DFT results

PBE+D3 gives zinc-blende InP [F-43m] a unit cell volume of 210.9 Å³, a number of formula units Z of 4 and a volume per atom of 26.36 Å³. r2SCAN meta-GGA gives defect chalcopyrite Al2CdS4 [I-4] a unit cell volume of 318.4 Å³ and a number of formula units Z of 2. GFN1-xTB (tight binding) gives lead germanide (PbGe7) [P-4m2] a unit cell volume (Z = 1) of 209.3 Å³. r²SCAN+D3(BJ) predicts that In3Ga5As8 [P3m1] has a unit cell volume of 392.1 Å³ and a number of formula units Z of 1. r2SCAN meta-GGA predicts that PdBe2 [I4/mmm] has a unit cell volume (Z = 2) of 61.68 Å³. PET-OMat-S (machine-learned potential) gives ordered GaSbSe0.5S0.5Te2 [Imm2] a unit cell volume (20 atoms) of 552.4 Å³ and a volume per atom of 27.62 Å³. r2SCAN meta-GGA gives cadmium tin selenide (CdSn4Se5) [I4/mmm] a unit cell volume of 534.4 Å³, a number of atoms in the cell of 20 and a volume per atom of 26.72 Å³. HISS predicts that IrTi4Al5 [P4/mmm] has a unit cell volume of 155.5 Å³, a number of atoms in the cell of 10 and a volume per atom of 15.55 Å³.